First-principles data

| formula | space group | theory | result |
|---|---|---|---|
| ScInN2 | P4/mmm | DFT (PBE) | unit-cell volume (4 atoms) 49.36 Å³ |
| α-Ga2O3 | - | DFT (PBE) | volume of the unit cell (hexagonal axes) 302.5 Å³; number of atoms in the cell 30; volume per atom 10.08 Å³ |
| InAlAs2 | #33 | r2SCAN+rVV10 | unit cell volume 403.0 Å³; number of formula units Z 4; volume per atom 25.19 Å³ |
| antiperovskite Y3InC | - | r2SCAN meta-GGA | unit-cell volume 119.0 Å³; number of atoms in the cell 5; volume per atom 23.80 Å³ |